Task: estimate the r²SCAN result for AuGeLu [P6₃mc, No. 186].
Answer: modulus of elasticity in shear 49.3 GPa, modulus of elasticity 128 GPa, Poisson coefficient 0.30, density 12.3 g/cm3, inverse volume compressibility 104 GPa and universal anisotropy index A^U 0.38

Q: What does r²SCAN give for FeN₅Sr₂Ti₂ [Immm, No. 71]?
A: The modulus of elasticity in shear is 84 GPa and the modulus of elasticity is 215 GPa.

Task: estimate the r²SCAN result for Au₂BaIn₂ [I4/mmm, No. 139].
Answer: modulus of elasticity in shear 20.4 GPa, modulus of elasticity 54.9 GPa, Poisson coefficient 0.35, density 9.63 g/cm3, inverse volume compressibility 60.6 GPa and universal anisotropy index A^U 0.59

Task: estimate the r²SCAN result for rhombohedral IKO₃.
Answer: modulus of elasticity in shear 14.8 GPa and modulus of elasticity 37.5 GPa

Task: estimate the r2SCAN+rVV10 result for CaLiPtSb [F-43m, No. 216].
Answer: modulus of elasticity in shear 38 GPa and modulus of elasticity 98 GPa

Task: estimate the r²SCAN result for CsF [P6₃/mmc, No. 194].
Answer: modulus of elasticity in shear 10 GPa and modulus of elasticity 27 GPa
As measured, CsF (NaCl structure, Fm-3m) has a shear modulus of 9.61 GPa (polycrystal, 298 K, Voigt-Reuss-Hill average of single-crystal constants, from single-crystal elastic constants) and a Young's modulus of 25.41 GPa (polycrystal, 298 K, Voigt-Reuss-Hill average of single-crystal constants, from single-crystal elastic constants).

Q: What does r²SCAN give for CaRh₂Sr₂ [Immm, No. 71]?
A: The modulus of elasticity in shear is 19.5 GPa, the modulus of elasticity is 50.7 GPa, the Poisson coefficient is 0.30, the density is 5.24 g/cm3, the inverse volume compressibility is 40.2 GPa and the universal anisotropy index A^U is 0.96.

Q: What does r²SCAN give for B₂Ca₃O₆ [Pnnm, No. 58]?
A: The modulus of elasticity in shear is 49.5 GPa, the modulus of elasticity is 128 GPa, the Poisson coefficient is 0.29, the density is 2.90 g/cm3, the inverse volume compressibility is 101 GPa and the universal anisotropy index A^U is 0.36.
When B2Ca3O6 (R-3c) is measured, the density is 3.1 g/cm³.

Task: estimate the r²SCAN result for L12 Ga₃Sc.
Answer: modulus of elasticity in shear 40.0 GPa, modulus of elasticity 103 GPa, Poisson coefficient 0.29, density 6.25 g/cm3, inverse volume compressibility 83.1 GPa and universal anisotropy index A^U 0.09

Q: What does r²SCAN give for B₃Ca₅N₆ [Im-3m, No. 229]?
A: The modulus of elasticity in shear is 45 GPa and the modulus of elasticity is 116 GPa.

Q: What does r²SCAN give for CaP₂S₆ [C2/c, No. 15]?
A: The modulus of elasticity in shear is 10.9 GPa, the modulus of elasticity is 28.7 GPa, the Poisson coefficient is 0.31, the density is 2.28 g/cm3, the inverse volume compressibility is 25.2 GPa and the universal anisotropy index A^U is 1.7.

Task: estimate the r2SCAN+rVV10 result for La4GeSeS2 [P2/m].
Answer: modulus of elasticity in shear 42.3 GPa, modulus of elasticity 107 GPa, Poisson coefficient 0.26, density 5.84 g/cm3, inverse volume compressibility 75.1 GPa and universal anisotropy index A^U 1.5

Q: What does r²SCAN give for Al₃Au₈La₃ [C2/m, No. 12]?
A: The modulus of elasticity in shear is 31.6 GPa, the modulus of elasticity is 85.6 GPa, the Poisson coefficient is 0.35, the density is 11.6 g/cm3, the inverse volume compressibility is 94.0 GPa and the universal anisotropy index A^U is 0.49.

Q: What does r²SCAN give for IrOsRe₆ [P-3m1, No. 164]?
A: The modulus of elasticity in shear is 221 GPa and the modulus of elasticity is 560 GPa.

Task: estimate the r²SCAN result for hexagonal H₃Pu [P6₃/mmc, No. 194].
Answer: modulus of elasticity in shear 55.6 GPa, modulus of elasticity 134 GPa, Poisson coefficient 0.21, density 10 g/cm3, inverse volume compressibility 75.2 GPa and universal anisotropy index A^U 0.87
In experiments on H3Pu (P63/mmc), the density is 9.61 g/cm³ (H3Pu type, hexagonal, X-ray).

Task: estimate the r²SCAN result for MgOY [Cmce, No. 64].
Answer: modulus of elasticity in shear 22.3 GPa, modulus of elasticity 59.3 GPa, Poisson coefficient 0.33, density 3.41 g/cm3, inverse volume compressibility 57.1 GPa and universal anisotropy index A^U 5.0

Task: estimate the r²SCAN result for B₆FeV [Pmn2₁, No. 31].
Answer: modulus of elasticity in shear 228 GPa and modulus of elasticity 538 GPa

Q: What does r2SCAN+U give for CrMgO₁₂P₃Ti [R3c, No. 161]?
A: The modulus of elasticity in shear is 70.5 GPa, the modulus of elasticity is 182 GPa, the Poisson coefficient is 0.29, the density is 3.17 g/cm3, the inverse volume compressibility is 140 GPa and the universal anisotropy index A^U is 0.06.

Q: What does r²SCAN give for La4Ir3Pd [Pmm2]?
A: The modulus of elasticity in shear is 22.0 GPa, the modulus of elasticity is 61.1 GPa, the Poisson coefficient is 0.39, the density is 10.6 g/cm3, the inverse volume compressibility is 89.9 GPa and the universal anisotropy index A^U is 0.86.

Task: estimate the r²SCAN result for FeZn [P4/mmm, No. 123].
Answer: modulus of elasticity in shear 55 GPa and modulus of elasticity 147 GPa

Q: What does r²SCAN give for C₁₆SnTa₈Ti₇ [P-1, No. 2]?
A: The modulus of elasticity in shear is 207 GPa and the modulus of elasticity is 501 GPa.

Task: estimate the r²SCAN result for Pt₅Sc₄Zn [P4/mmm, No. 123].
Answer: modulus of elasticity in shear 44.6 GPa, modulus of elasticity 122 GPa, Poisson coefficient 0.37, density 11.9 g/cm3, inverse volume compressibility 155 GPa and universal anisotropy index A^U 0.73

Task: estimate the r²SCAN result for Pd₂Pt₉Sb [P4/mmm, No. 123].
Answer: modulus of elasticity in shear 44.8 GPa, modulus of elasticity 126 GPa, Poisson coefficient 0.41, density 18.5 g/cm3, inverse volume compressibility 234 GPa and universal anisotropy index A^U 0.53

Q: What does r²SCAN give for AlNb₁₄Ta [P4/mmm, No. 123]?
A: The modulus of elasticity in shear is 35.7 GPa, the modulus of elasticity is 100 GPa, the Poisson coefficient is 0.40, the density is 8.73 g/cm3, the inverse volume compressibility is 172 GPa and the universal anisotropy index A^U is 0.73.

Q: What does r²SCAN give for AuCu₂Zn [P4/mmm, No. 123]?
A: The modulus of elasticity in shear is 43.4 GPa, the modulus of elasticity is 119 GPa, the Poisson coefficient is 0.37, the density is 11.9 g/cm3, the inverse volume compressibility is 149 GPa and the universal anisotropy index A^U is 1.2.

Task: estimate the r²SCAN result for HgLuPb [Cmmm, No. 65].
Answer: modulus of elasticity in shear 20 GPa and modulus of elasticity 54 GPa

Task: estimate the r²SCAN result for suolunite (Ca₂Si₂O₅(OH)₂·H₂O) [Fdd2, No. 43].
Answer: modulus of elasticity in shear 44.0 GPa, modulus of elasticity 108 GPa, Poisson coefficient 0.22, density 2.72 g/cm3, inverse volume compressibility 63.8 GPa and universal anisotropy index A^U 0.18
Experiment gives it a density of 2.683 g/cm³ (suolunite).

Task: estimate the r²SCAN result for Ga₃Rh₂Zr₂ [C2/m, No. 12].
Answer: modulus of elasticity in shear 67.2 GPa, modulus of elasticity 176 GPa, Poisson coefficient 0.31, density 8.46 g/cm3, inverse volume compressibility 152 GPa and universal anisotropy index A^U 0.43

Q: What does r²SCAN give for BiIrO₆Sn [P-31c, No. 163]?
A: The modulus of elasticity in shear is 56.7 GPa, the modulus of elasticity is 149 GPa, the Poisson coefficient is 0.32, the density is 8.51 g/cm3, the inverse volume compressibility is 126 GPa and the universal anisotropy index A^U is 0.87.

Task: estimate the r2SCAN+U result for GaMnO₅Sr₂ [Ima2, No. 46].
Answer: modulus of elasticity in shear 61.9 GPa, modulus of elasticity 160 GPa, Poisson coefficient 0.29, density 5.25 g/cm3, inverse volume compressibility 126 GPa and universal anisotropy index A^U 0.28

Task: estimate the r2SCAN+rVV10 result for AsS₆Sb₃ [Pmc2₁, No. 26].
Answer: modulus of elasticity in shear 16.5 GPa, modulus of elasticity 41.4 GPa, Poisson coefficient 0.25, density 4.38 g/cm3, inverse volume compressibility 24.1 GPa and universal anisotropy index A^U 1.9

Task: estimate the r²SCAN result for La₂O₆SnSr [R3, No. 146].
Answer: modulus of elasticity in shear 45.9 GPa, modulus of elasticity 120 GPa, Poisson coefficient 0.31, density 6.13 g/cm3, inverse volume compressibility 95.1 GPa and universal anisotropy index A^U 0.72